First-principles data

## ZrMn$_{2}$O$_{6}$ (C2/m, no. 12)
r2SCAN+U results
electron density of states mass: 1.7 m_e
effective density of conduction states at 300 K: 5.5e+19 per cm³
distance to the next conduction band of its spin: 0.30 eV
hole mass: 6.0 m_e
hole density of states mass: 12 m_e
effective density of valence states at 300 K: 1.1e+21 per cm³

## Cd$_{2}$SeTe(001)/YSb interface
r2SCAN with HSE06 band edges results
remark: this method failed a lab check: a barrier's change between two contacts on one III–V crystal; this method failed a lab check: a barrier's change between two nitrides or other such compounds on Si or Ge
electron barrier: -0.02 eV
hole barrier: 1.12 eV

## V$_{2}$MgAg$_{2}$BaO$_{8}$ (P-3, no. 147), vanadium vacancy defect
r2SCAN with HSE06 band edges results
zero phonon line (hole capture at charge -2): 2.23 eV
relaxation energy (hole capture at charge -2): 1.34 eV
emission peak if radiative (hole capture at charge -2): 0.90 eV
emission width at 300 K (hole capture at charge -2): 0.63 eV

## NiTi$_{4}$InSe$_{8}$ (F-43m, no. 216)
PET-OMat-S (machine-learned potential) results
remark: without LO-TO splitting
highest zone-center phonon frequency: 302 cm-1

## ordered BaIn$_{0.5}$Al$_{3.5}$ (P-4m2, no. 115)
r2SCAN results
interband ε2 (3 eV): 17
interband ε2 (5 eV): 4.2

## BiCa$_{2}$Ba$_{2}$SbO (I4mm, no. 107), electron carriers
HSE06+SOC results
Seebeck coefficient at 600 K (doping 1e+18 per cm³): -333 μV/K
Seebeck coefficient at 600 K (doping 1e+19 per cm³): -214 μV/K
Seebeck coefficient at 600 K (doping 1e+20 per cm³): -81 μV/K

## Sn$_{3}$PtCa$_{3}$ (C2/m, no. 12)
r2SCAN results
volume: 27 Å³/atom

## CmO(OH) (P21/m)
r2SCAN results
formation energy: -2.6 eV/atom

## CoAcKO$_{4}$ (P2$_{1}$/m, no. 11)
r2SCAN+U results
distance to the next valence band of its spin: 0.00 eV

## CoPO4 (Cmcm)
r2SCAN+U results
volume: 11 Å³/atom

## Gd$_{2}$GeI$_{2}$ (P-3m1, no. 164)
r2SCAN+rVV10 results
Neel temperature: 19 K
mean field temperature: 40 K
Curie Weiss temperature: -72 K
magnon bandwidth: 3.9 meV
fastest magnon speed: 2.1 km/s

## CuMg (P4/mmm, no. 123), on the lattice of MgNi
r2SCAN results
mean distance to the nearest neighbour: 2.613 Å
mean distance from the Cu site to its 14 nearest neighbours: 2.785 Å

## Bi3In4S10 (P-1), Br on S's site, site 2i at 0.37 0.52 0.9
DD-RSH-CAM results
transition level above valence band (+1/-1): 1.35 eV
transition level below conduction band (+1/-1): 0.28 eV

## W3O8 (Pbam)
r2SCAN+U results
log moment slope with log volume: 1.34
hydrostatic bulk modulus: 183 GPa

## hexagonal SnTi$_{3}$, indium at the tin position, 1 in 6
SevenNet-0 (machine-learned potential) results
substitution energy: 0.7 eV

## ordered SrIn$_{0.25}$Al$_{0.75}$ (Pmm2, no. 25)
r2SCAN results
resistivity times mean free path along worst axis: 68.0 ×10⁻¹⁶ Ω m²

## Cs2EuO2 (P-1)
r2SCAN results
remark: the magnetic order is undecided
largest atomic moment: 6.20 μB
magnetisation: 0.42 T
size of the spin polarisation at Fermi level: 83 %
lead of parallel spins over the best other order: 1 meV per magnetic atom

## GeSi$_{8}$C (R3m, no. 160)
HSE06 results
remark: without LO-TO splitting
highest zone-center phonon frequency: 759 cm-1

## amorphous Hf40Si34Al26 oxide
r2SCAN+rVV10 results
remark: a learned potential made the glass
density: 5.43 g/cm³

## Hg$_{2}$TlCsSe$_{4}$ (I222, no. 23)
r2SCAN+rVV10 results
hole mass (along b): 1.4 m_e
hole mass (along a): 1.6 m_e
hole mass (along c): 8.1 m_e

## Ca$_{2}$Sr$_{6}$N$_{4}$Se (R3m, no. 160), +0.8% biaxial strain in the (0001) plane
HSE06 results
lowest optical phonon at the zone centre (negative if imaginary): 64.03 cm⁻¹

## Pd$_{5}$Co$_{3}$ (P4/mmm, no. 123), +1.5% biaxial strain in the (001) plane
HSE06 results
density of states within about 0.2 eV of the Fermi level: 0.328 states/eV per atom
spin polarisation near the Fermi level: -40.95 %
largest spin moment on one atom: 2.445 μB

## BaSbBr (P2$_{1}$/m, no. 11)
r2SCAN+rVV10 results
mean Bader charge (Ba): 1.40 e
mean Bader charge (Sb): -0.59 e
mean Bader charge (Br): -0.81 e

## Ta2NiS5 (Cmcm)
HSE06+SOC results
undoped Seebeck coefficient (300 K): 171 μV/K
undoped Seebeck coefficient (600 K): 73 μV/K
undoped Seebeck coefficient (900 K): 28 μV/K

## ZrNp$_{3}$P$_{4}$ (Cmmm, no. 65)
r2SCAN results
states at the Fermi level per eV per atom of its element (Np 6d): 0.30
states at the Fermi level per eV per atom of its element (Np 5f): 0.59
states at the Fermi level per eV per atom of its element (Zr 4d): 0.78
states at the Fermi level per eV per atom of its element (P 3p): 0.13

## Al$_{2}$Se$_{2}$Te (I4$_{1}$md, no. 109)
PBEsol results
remark: doubtful
hole mass (harmonic mean over directions): 0.518 m_e

## Bi$_{2}$Sn$_{2}$PbAu$_{3}$Pt$_{2}$Sc$_{5}$ (Imm2, no. 44), temperature: 300, bands: hse06, carriers: holes, doping: 19
r2SCAN's bands fitted to HSE06's (with spin-orbit coupling) results
band gap of the bands used, in HSE06 with spin-orbit coupling: 0.26 eV

## Ti$_{3}$Fe$_{2}$P$_{6}$O$_{24}$Te (P1, no. 1)
r2SCAN+U results
log moment slope with log volume: 0.04
hydrostatic bulk modulus: 90.8 GPa

## Tm6Zn23 (Fm-3m)
r2SCAN results
colour CIELAB (L*): 82
colour CIELAB (a*): 0.00
colour CIELAB (b*): 2
colour CIELAB (C*): 2

## InCs$_{4}$F$_{5}$ (I4, no. 79)
r2SCAN results
volume: 26 Å³/atom

## Y3Ga2Te2 (P-6m2)
r2SCAN+rVV10 results
density: 6.11 g/cm³
energy above competing phases: 48 meV/atom
cohesive energy: 4.70 eV/atom
states at Fermi level: 0.42 per eV per atom

## PtRhHfMg (F-43m, no. 216)
r2SCAN results
reflectance (450 nm): 37 %
reflectance (550 nm): 34 %
reflectance (633 nm): 49 %
reflectance (650 nm): 54 %